Calculated properties

Calculations on the barium hafnium selenide BaHf4Se8 (R-3m) with r²SCAN+rVV10 yield an energy above the hull (EAH) of 18 meV/atom, a cohesive energy of the solid of 5.54 eV/atom, a DOS at the Fermi level of 0.32 per eV per atom, a band-structure Sommerfeld coefficient γ_band of 9.8 mJ/(mol K²), a mass density of 6.52 g/cc and a spin-orbit-corrected formation energy per atom of -1.650 eV/atom.

Calculations on amorphous O0.6Sc0.4 with r²SCAN+rVV10 (remark: a learned potential made the glass) yield a S_vib(300 K) of 2.09 k_B per atom and a ZPE of 68.9 meV/atom.

Calculations on Ce4IrBr5 (C2/m) with r²SCAN+U yield an energy above the hull (EAH) of 5 meV/atom, a DOS at the Fermi level of 0.16 per eV per atom, a band-structure Sommerfeld coefficient γ_band of 3.7 mJ/(mol K²) and a mass density of 5.55 g/cc.

Calculations on ZnCu2GeTe2S2 (C2) with r²SCAN yield a S_vib(50 K) of 38.4 J/(mol K), a S_vib(100 K) of 105.6 J/(mol K), a S_vib(200 K) of 212.0 J/(mol K), a S_vib(298 K) of 284.0 J/(mol K), a S_vib(600 K) of 419.2 J/(mol K) and a S_vib(1000 K) of 520.0 J/(mol K).

With PBEsol+DMFT, we obtain for the hafnium zirconium titanium germanide HfZrTi2Ge8 (Pmm2) a coefficient of the T-linear term in the electronic heat capacity of 10.54 mJ/(mol K²).

Calculations on the lithium nickel phosphide LiNiP (Pnma) with r²SCAN yield an energy above the hull (EAH) of 0.0 meV/atom, a cohesive energy of the solid of 3.92 eV/atom, a DOS at the Fermi level of 0.45 per eV per atom, a band-structure Sommerfeld coefficient γ_band of 3.21 mJ/(mol K²) and a mass density of 4.36 g/cc.

Calculations on Mg2SnGeP4 (I-4) with PET-OMAD-S (machine-learned potential) yield a mean coefficient of linear thermal expansion at room temperature of 3.559 10⁻⁶/K, a Grüneisen parameter at room temperature of 0.424, an isobaric heat capacity at room temperature of 176.56 J/(mol K) and an entropy at 298.15 K of 222.40 J/(mol K).

With r²SCAN, we obtain for intermetallic LaCoGa (C2/m) an energy above the hull (EAH) of 57 meV/atom, a cohesive energy of the solid of 4.24 eV/atom, a DOS at the Fermi level of 0.59 per eV per atom, a band-structure Sommerfeld coefficient γ_band of 4.20 mJ/(mol K²) and a mass density of 7.41 g/cc.

With r²SCAN, we obtain for Zr2NiIr (Amm2) an energy above the hull (EAH) of 16 meV/atom, a cohesive energy of the solid of 6.50 eV/atom, a DOS at the Fermi level of 0.77 per eV per atom, a band-structure Sommerfeld coefficient γ_band of 7.28 mJ/(mol K²), a mass density of 10.23 g/cc and a spin-orbit-corrected formation energy per atom of -0.712 eV/atom.

Calculations on the sodium cadmium phosphide Na4CdP2 (R-3m) with r²SCAN+rVV10 yield a S_vib(50 K) of 30.8 J/(mol K), a S_vib(100 K) of 90.3 J/(mol K), a S_vib(200 K) of 184.8 J/(mol K), a S_vib(298 K) of 248.5 J/(mol K), a S_vib(600 K) of 366.8 J/(mol K) and a S_vib(1000 K) of 455.0 J/(mol K).

With r²SCAN+rVV10, we obtain for amorphous Si76Ba14Al10 oxynitride with 16% N (remark: a learned potential made the glass) a S_vib(300 K) of 1.85 k_B per atom and a ZPE of 98.2 meV/atom.

With r²SCAN, we obtain for intermetallic Sr2MgPd4Zn3 (P-4m2) an energy above the hull (EAH) of 22 meV/atom, a cohesive energy of the solid of 3.21 eV/atom, a DOS at the Fermi level of 0.34 per eV per atom, a band-structure Sommerfeld coefficient γ_band of 8.1 mJ/(mol K²) and a mass density of 6.80 g/cc.

Calculations on amorphous La0.49Al0.23Zr0.16Sc0.12O1.58 with r²SCAN+rVV10 (remark: a learned potential made the glass) yield a S_vib(300 K) of 2.57 k_B per atom and a ZPE of 63.5 meV/atom.

With r²SCAN+U, we obtain for FeCu5Y2Ba4O14 (Cmmm) an energy above the hull (EAH) of 31 meV/atom, a DOS at the Fermi level of 0.12 per eV per atom, a band-structure Sommerfeld coefficient γ_band of 7.3 mJ/(mol K²) and a mass density of 6.35 g/cc.

Calculations on intermetallic Ta2Be (I4/mcm) with r²SCAN yield an energy above the hull (EAH) of 0.0 meV/atom, a cohesive energy of the solid of 6.76 eV/atom, a DOS at the Fermi level of 0.58 per eV per atom, a band-structure Sommerfeld coefficient γ_band of 4.11 mJ/(mol K²), a mass density of 13.92 g/cc and a spin-orbit-corrected formation energy per atom of -0.192 eV/atom.

Calculations on the niobium vanadium selenide NbVSe5 (P21/m) with r²SCAN+rVV10 yield an energy above the hull (EAH) of 0.0 meV/atom, a cohesive energy of the solid of 4.43 eV/atom, a DOS at the Fermi level of 0.32 per eV per atom, a band-structure Sommerfeld coefficient γ_band of 5.32 mJ/(mol K²) and a mass density of 5.88 g/cc.